## NbAu6Ag [C2/m], -3.6% strain along [001], no Poisson relaxation
r²SCAN-L results
calculated energy gap: 0.0 eV

## thio-LISICON Li4GeS4, single point on the r2SCAN geometry
HSE06 hybrid DFT results
calculated energy gap: 3.6 eV
observed: band gap 4.13 eV (orthorhombic)

## (101)-oriented NiRh4Al3 surface [P4/mmm], terminated by half a layer of Rh over 2 Al
r2SCAN meta-GGA results
workfunction: 4.6 eV

## Ni5InGa2 [I4/mmm]
r2SCAN meta-GGA results
C11: 247 GPa
C12: 106 GPa
C13: 168 GPa
C33: 187 GPa
C44: 96.6 GPa
C66: 58.0 GPa